Computed values

LiCa4MnRu2O12 (P21/c)
functional: r²SCAN+U
density: 4.65 g/cm³
energy above competing phases: 5 meV/atom
states at Fermi level: 0.29 per eV per atom

Ac2CoReO6 (P21/c)
functional: r²SCAN
density: 9.98 g/cm³
energy above competing phases: 87 meV/atom
cohesive energy: 6.23 eV/atom

Al2 Gd1 La1 O6 (Pmn2_1, orthorhombic)
functional: r²SCAN
density: 6.95 g/cm³
energy above competing phases: 14 meV/atom
cohesive energy: 6.80 eV/atom

Ba2 N3 (P-1, triclinic)
functional: r²SCAN+rVV10
density: 4.82 g/cm³
energy above competing phases: 25 meV/atom
cohesive energy: 4.47 eV/atom
states at Fermi level: 0.46 per eV per atom

B2 Nb2 Ru1 (P4/mnc, tetragonal)
functional: PBE
density: 8.58 g/cm³
energy above competing phases: 32 meV/atom
cohesive energy: 7.29 eV/atom
states at Fermi level: 0.60 per eV per atom

ScF3 (scandium fluoride) (Fd-3m, cubic)
functional: PBE
density: 2.06 g/cm³
energy above competing phases: 24 meV/atom
cohesive energy: 5.84 eV/atom
experiment: ScF3 (Pm-3m): cohesive energy = 5.86 eV per atom (heats of formation); ScF3 (rhombohedral): density = 2.5 g/cm³

LiF (lithium fluoride) (Immm, orthorhombic)
functional: r²SCAN+rVV10
density: 2.29 g/cm³
energy above competing phases: 61 meV/atom
cohesive energy: 4.39 eV/atom
experiment: LiF (Fm-3m): cohesive energy = 849 kJ/mol (298 K, enthalpy of atomization at 25 C); LiF (phase not stated): density = 2601 kg/m³, or 2.601 g/cm³ (single crystal, cubic m3m)

As2 Ca2 Cu1 Sb1 Zn2 (P6_3/mmc, hexagonal)
functional: HSE06
density: 5.08 g/cm³
energy above competing phases: 29 meV/atom